Simulation summary

crystal, space group, method, result
Pd3CuO, Pm-3m, WC, unit cell volume 68.15 Å³; number of formula units Z 1
LaNbO4, P-4m2, GGA-PBEsol, unit cell volume 74.16 Å³; number of formula units Z 1
ZnIn2Te4, I-4, MS2, unit cell volume 469.3 Å³; number of formula units Z 2
silver gallium diselenide, "Aem2, No. 39", r2SCAN meta-GGA, unit cell volume 803.5 Å³; number of formula units Z 8; volume per atom 25.11 Å³
InGa3AsBi3, "Amm2, No. 38", DFT-LDA, unit cell volume (16 atoms) 474.9 Å³; volume per atom 29.68 Å³
GaCu5Ni2, "Pbam, No. 55", r2SCAN meta-GGA, unit cell volume 182.4 Å³; number of atoms in the cell 16; volume per atom 11.40 Å³
Ru2Re3Nb7Ge6, "P1, No. 1", r2SCAN meta-GGA, unit cell volume 284.2 Å³; number of formula units Z 1
AgTe2S, "Cm, No. 8", r²SCAN+SOC, unit cell volume 215.2 Å³; number of formula units Z 2